- 4H-tin disulfide: rev-vdW-DF2 conventional cell volume (Z = 2) 138.4 Å³
- lithium tetraselenophosphate (Li₃PSe₄) (I4̄2m): PBE conventional cell volume 376.9 Å³, number of atoms in the cell 16